Simulation summary

We ran r²SCAN+rVV10 on BaLiGe2 (Pnma, no. 62) and found that its cell volume per atom is 25 Å³/atom.